DFT results

At the r2SCAN level, LaPdSi3 (No. 107) shows a density of states at the Fermi energy of 0.25 per eV per atom.